r2SCAN gives orthorhombic TiCoNiRh (space group Pmmm) an elastic constant (C11) of 264 GPa, an elastic constant (C12) of 166 GPa, an elastic constant (C13) of 155 GPa, an elastic constant (C22) of 320 GPa, an elastic constant (C23) of 167 GPa and an elastic constant (C33) of 290 GPa.